Simulation summary

Pd2GaBr7 [P-1] by r2SCAN+rVV10 → volume of the conventional unit cell (20 atoms) 596.2 Å³
L21 Co₂TiSi by revPBE+D3 → volume of the conventional unit cell (16 atoms) 180.3 Å³
S8 Sn1 W2 [P3̄m1, no. 164] by rev-vdW-DF2 → volume of the conventional unit cell (11 atoms) 290.1 Å³
rock-salt sodium fluoride by GGA-PBEsol → volume of the conventional unit cell 99.13 Å³, number of formula units Z 4, volume per atom 12.39 Å³